Calculated properties

Ag₂Mg₃C₉Cl₈ in P3̄m1 by r²SCAN+rVV10 → V/N 17.0 Å³/atom
Sr₄ZrRu₃O₁₂ in P2₁/c by DFT-r2SCAN → density 6.20 g/cc, E_hull (compound itself excluded from the hull) -2 meV per atom, total DOS at the Fermi energy 0.25 per eV per atom
Ta2HfC3 in I4/mmm, on the lattice of Ta2NbC3 by AM05 → density of states N(E) averaged over approximately E_F ± 0.2 eV 0.273 states/eV per atom
K₂Ti₂O₅ (potassium dititanate) in Fdd2 by r²SCAN+U → V/N 18.8 Å³/atom
Be₃HCO₃(OH) in P1 by DFT-r2SCAN → ΔE_f -2.00 eV atom⁻¹
NdZnSbO in P4/nmm by self-consistent phonons (a learned potential corrected by r²SCAN, on DFT's structure as the potential relaxed it when warm) → vibrational free energy at 300 K from SCPH with an r2SCAN-corrected potential -24.5 meV per atom, degree of anharmonicity at 300 K (SCPH, machine-learned potential corrected to r2SCAN) 0.25, lattice anharmonicity σ at 300 K (SCPH with an r²SCAN-corrected force field, zero-point effects omitted) 0.25
hexagonal molybdenum monophosphide, +1.6% axial strain in the [0001] direction by DFT-PBEsol → density of states N(E) averaged over approximately E_F ± 0.2 eV 0.374 states/eV per atom, average Fermi velocity 6.422 10⁵ m/s, intraband plasma frequency ω_p (isotropic average) 5.583 eV, in-plane Drude plasma frequency 5.240 eV, Drude plasma energy ħω_p along the c axis 6.212 eV, bulk resistivity × MFP, directional mean 11.07 10⁻¹⁶ Ω m²
CaNiSiN in P4/nmm by DFT-r2SCAN → ΔE_f -1.01 eV atom⁻¹